First-principles data

- STe3Zn4 [#160]: Stillinger-Weber (force field) bulk modulus K 75 GPa
- Au6SnZn8(11-23) [#148]: the study of adsorption in BEEF-vdW (on RPBE's structures) standard deviation σ_BEEF of the binding energy of adsorbed OH 0.30 eV, BEEF-vdW error estimate for E_ads(Cl) 0.21 eV, standard deviation of E_ads(Cl) − E_ads(OH) over the BEEF-vdW ensemble 0.13 eV
- CuV3 [#65], at 20 GPa: HSE lowest ω_opt(Γ) (< 0 if imaginary) 96.52 1/cm
- Ge2InY5 [#140], Y vacancy diffusion, path: the easiest: r2SCAN on a learned potential's paths E_mig 0.85 eV
- H4IN phase III: DFT-LDA lowest ω_opt(Γ) (< 0 if imaginary) 56.54 1/cm
- BiO3Sr [#12]: r²SCAN bulk modulus K 122 GPa
- Mn2Te5V [#2]: r2SCAN+rVV10 largest atomic magnetic moment 3.90 μ_B, μ_0M 0.52 T, magnitude of the spin polarization at the Fermi level 85 %, energetic preference for ferromagnetism over the lowest-lying alternative ordering 46 meV per magnetic atom
- CaO4Zn3 [#8]: r²SCAN theoretical bandgap 1.82 eV
- Ca3CdO4 [Pm-3m], temperature: 300: r²SCAN lattice thermal conductivity κ_L in the c direction at 300 K from the phonon BTE with the r2SCAN functional 12.40 W/(m·K)
- AgGaSe2(101) (I-42d) on a RuSe2(100) (Pa-3) substrate: r2SCAN+rVV10 ideal work of separation 0.64 J/m², shortest interfacial contact distance 2.47 Å, interfacial dipole energy 0.47 eV
- F6GaRbSn [#1]: r²SCAN (remark: doubtful) hole effective mass (harmonic mean over directions) 2.416 mₑ, G_H 13.95 GPa, Young's modulus E in the Hill approximation 34.62 GPa, isotropic Poisson ratio (VRH) 0.241, speed of sound (longitudinal, polycrystalline) 3.037 km s⁻¹
- CaYAl [P63/mmc]: r²SCAN real part of the dielectric function at 633 nm -6.9, imaginary dielectric function ε_2(633 nm) 18
- SrO2 [I4/mmm]: rev-vdW-DF2 lattice constant a 3.538 Å, c-axis lattice parameter 6.695 Å; vs experiment: a = 5.03 Å (CaC2 type, larger face-centred tetragonal cell)
- MnO2 [#84]: HSE optical dielectric constant 5.09, refractive index 2.26, optical anisotropy Δn 0.387, reflectivity below the band gap 0.149, electronic polarizability volume 5.74 Å³ per formula unit; vs experiment: MnO2 (phase not stated): refractive index 2.4
- Hf2S3Se3Zr [#156], at 1 GPa: HSE06+D3 (remark: without LO-TO splitting) highest phonon wavenumber at q = 0 (without LO–TO splitting) 341 1/cm
- CaLa4Cu6S10 [P-1]: r²SCAN effective mass m_n* for electrons 15° away from [1−11] 0.98 mₑ, effective electron mass at 25° to the b* axis 1.5 mₑ, effective mass m_n* for electrons 16° away from [10−1] 2.8 mₑ
- Be4PtW [#216]: r²SCAN V/N 10.3 Å³/atom
- amorphous SnAlInGaOx (Sn:Al:In:Ga = 29:25:24:22): r2SCAN+rVV10 (remark: a learned potential made the glass) mean Born effective charge of aluminum 2.90 e, mean Born effective charge of gallium 3.03 e, mean Born effective charge of indium 3.30 e, mean Born effective charge of oxygen -2.03 e, mean Born effective charge of tin 3.99 e
- Ag2BeSnTe4(110) [#121], terminated by half a plane of Ag, with Te beneath: r2SCAN+rVV10 directionally averaged tensile surface stress 0.2 N/m
- MgO6PdPt2 [#65], v(Pt), in equilibrium with the phases into which the crystal would decompose: r2SCAN with HSE06 band edges energy of defect formation with the Fermi level at the gap centre 4.88 eV
- Mo4O15Y2 [#14], O(i): r2SCAN with HSE06 band edges E(2+/0) - E_VBM 1.43 eV, E_CBM - E(2+/0) 3.37 eV, E(1−/2−) - E_VBM 3.34 eV, E_CBM - E(1−/2−) 1.46 eV
- BiF6In [#143]: SevenNet-l3i5 (machine-learned potential) (remark: doubtful: it relaxed to a cell whose proportions differ from the given one's by over 8%) bulk modulus K 12 GPa
- BBe2HO4 [#61], valence-band holes: HSE06 + SOC (S²σ/τ)_max at T = 300 K 6.7 ×10¹⁰ W/(m K² s), (S²σ/τ)_max at T = 600 K 11 ×10¹⁰ W/(m K² s), (S²σ/τ)_max at T = 900 K 13 ×10¹⁰ W/(m K² s)
- NiAl(110) (Pm-3m)/BaTiF6(11-20) (R-3m) interface: r2SCAN+rVV10 with HSE06 band edges (remark: this method failed a lab check: a barrier's change between two metals on one substrate) n-type Schottky barrier height 0.594 eV, p-type Schottky barrier height 6.04 eV